Simulation summary

According to r2SCAN+D3, strontium zirconium selenide (SrZrSe3) [Pnma] has a formation energy of -1.91 eV per atom.